15R-ZnS, In-on-Zn substitution, 3a site at (0, 0, 0.4); r2SCAN with HSE06 band edges; unpaired electrons (charge +1): 0.00; unpaired electrons (charge 0): 1; unpaired electrons (charge -1): 0.00
GdAg7Mn7InF48 [P1]; r2SCAN+U (remark: the magnetic order is undecided); net magnetic moment: 0.33 μB/atom
SrCI [C2/m]; r2SCAN+rVV10 shifted to the HSE06 gap; onset of direct absorption at 1 per μm: 4.05 eV; calculated onset above band gap: 0.33 eV; onset of direct absorption at 10 per μm: 4.27 eV; direct absorption at 589 nm: 0.00 per μm; efficiency of an ideal solar cell 0.5 μm thick by direct absorption: 0.0 %
Ca2TaO3 [C2/m]; PBEsol (remark: doubtful: a missing or small moment may come from starting with too little spin, or none); density of states within about 0.4 eV of the Fermi level: 0.258 states/eV per atom
GaP, Sn_i migration, zinc-blende, charge state 0; HSE06; migration barrier (in all three dimensions): 1.09 eV
Hf3IrCu2Al3 [P-62m]; r2SCAN; wavelength (dip in reflectance): 470 nm; reflectance (dip in reflectance): 42 %
Li4FePtO6 [C2]; r2SCAN+U; log moment slope with log volume: 0.32; hydrostatic bulk modulus: 108 GPa
ordered W0.5Mo0.5Ge0.5Si1.5 [P4mm], Sn-on-Si substitution (next to 4 Ge, 1 Mo, 1 Si and 4 W), 1 of 12 replaced; PBEsol; substitution energy: 1.85 eV
BaMgO2 [P4/nmm], Mn on Mg's site; r2SCAN with HSE06 band edges; emission width at 300 K (electron capture at charge +2): 0.78 eV
Ti3PSe3 [I4132]; r2SCAN; field gradient's asymmetry (Se): 0.17
Sc2H2IBr3 [P3m1]; LDA; lowest optical phonon at the zone centre (negative if imaginary): 23.25 cm⁻¹
PdBr4Cl [P-1]; r2SCAN+rVV10; energy above hull: 90 meV/atom; cohesive energy: 2.16 eV/atom; density: 4.30 g/cm³
film of Tl2BeF4(001) on orthorhombic CsPbBr3(010); r2SCAN+rVV10; work of separation: 0.336 J/m²; shortest distance across: 2.51 Å; interface dipole: -1.11 eV
Al3CrO6 [R3]; r2SCAN+U; elastic constant (C11): 468 GPa; elastic constant (C12): 162 GPa; elastic constant (C13): 135 GPa; elastic constant (C33): 453 GPa; elastic constant (C44): 149 GPa; elastic constant (C14): 12.6 GPa
Mo3IrPt2 [P2/m]; PBEsol+DMFT; calculated band gap: 0.00 eV
Zr5Cu6 [Cmmm]; r2SCAN (remark: the magnetic order is undecided); net magnetic moment: 0.04 μB/atom
YScGe [I4/mmm]; LDA+SOC; density of states within about 0.2 eV of the Fermi level: 1.316 states/eV per atom
Ag5Te3 [I4/mcm]; r2SCAN+rVV10; unscreened plasma energy of free electrons: 2.97 eV; least unscreened plasma energy over polarisations: 2.43 eV; lowest plasmon: 1.16 eV; width of clear window above plasmon: 0.00 eV; sunlight absorbed by an opaque piece: 61 %; daylight through a 10 nm film: 29 %
La2SnO2S3 [Pnma]; r2SCAN; mean electron effective mass: 0.65 m_e
ordered InBr0.6Cl0.4 [C2/m]; r2SCAN+rVV10; energy above hull: 56 meV/atom; cohesive energy: 2.82 eV/atom; density: 5.07 g/cm³
Ni5CrO4(BO3)2 [Pmc21]; r2SCAN+U; volume: 9.2 Å³/atom
Na2RuClBr5 [I4mm]; PBEsol; lowest optical phonon at the zone centre (negative if imaginary): -49.46 cm⁻¹
La4AuO7 [C2/m]; r2SCAN; volume: 15.9 Å³/atom
MgTiIr2 [P4/mmm]; r2SCAN; unscreened plasma energy of free electrons: 2.36 eV; least unscreened plasma energy over polarisations: 0.97 eV; lowest plasmon: 15.50 eV; sunlight absorbed by an opaque piece: 44 %; daylight through a 10 nm film: 17 %; width of hyperbolic range: 0.00 eV
Cu2ZrS3 [C2/m]; r2SCAN; elastic constant (C44): 11.7 GPa; elastic constant (C55): 28.8 GPa; elastic constant (C66): 22.2 GPa; elastic constant (C15): 22.2 GPa; elastic constant (C25): 13.9 GPa; elastic constant (C35): 16.8 GPa
La3Ta2N6 [I4/mmm]; r2SCAN; permittivity at 633 nm (ε1): 7.8; permittivity at 633 nm (ε2): 1.7
Fe7Al12 [P-1]; r2SCAN+DMFT at 600 K with a fixed double counting; magnetic ions' share of the states at the poorer edge of the gap by DMFT, taken as 0 if there is no gap or a wide band sets it: 0.00 %; mean lasting moment of the Fe atoms by DMFT: 0.65 μB
YNi2SbO6 [R3], at 600 K; r2SCAN+U; lattice thermal conductivity (a): 4.2 W/(m K); lattice thermal conductivity (b): 4.2 W/(m K); lattice thermal conductivity (c): 4.3 W/(m K)
ordered CaNiGe0.5Si0.5 [P4mm]; r2SCAN; field gradient Vzz (Ni): 0.35 ×10²¹ V/m²; field gradient's asymmetry (Ni): 0.82; quadrupole coupling size (Ni): 1.38 MHz; highest NQR line (Ni): 0.767 MHz; field gradient Vzz (Ge): 1.61 ×10²¹ V/m²; field gradient's asymmetry (Ge): 0.00
Ta4MoS10 [R3m], vanadium-on-Ta substitution (site 4 of 4), dopant: V, 25%; PBEsol; density of states within about 0.4 eV of the Fermi level: 0.481 states/eV per atom; spin polarisation near the Fermi level: -6.69 %; net spin moment of the cell: 0.781 μB; largest spin moment on one atom: 0.944 μB
V6RuRh5 [P2/m], 99Ru Mössbauer spectrum; r2SCAN; isomer shift against Ru metal (Ru): 0.19 mm/s; quadrupole coupling (Ru): -0.21 mm/s; field gradient Vzz (Ru): -2.66 ×10²¹ V/m²; field gradient's asymmetry (Ru): 0.88
Ta3ZnN [Cmcm]; r2SCAN; volume: 14.1 Å³/atom